When a β-Al$_{0.5}$Ga$_{1.5}$O$_{3}$/β-Al$_{1.25}$In$_{0.25}$Ga$_{0.5}$O$_{3}$ heterostructure, pseudomorphic on β-Al$_{0.5}$Ga$_{1.5}$O$_{3}$(001) is calculated with a dielectric-dependent hybrid + SOC, the electron barrier from the first layer into the second is 0.274 eV, the theoretical first layer's gap is 5.547 eV and the theoretical second layer's gap is 5.998 eV.

We ran rev-vdW-DF2 on MnAs2Se2 (P-3m1) and found that its theoretical band gap is 0.00 eV.